Calculated properties

Crystal, Symmetry, Theory, Unit cell volume [Å³], Number of atoms in the cell
monoclinic lithium aluminum disulfide (LiAlS2), "C2, #5", MACE-MPA-0+D3(BJ) (machine-learned potential), 153.3, 8